First-principles data

When Sr$_{2}$RuGa [No. 160] is calculated with PBEsol+DMFT, the γ is 10.744 mJ/(mol K²).
When Ru3Co [Imm2] is calculated with PBEsol+DMFT, the γ is 15.592 mJ/(mol K²).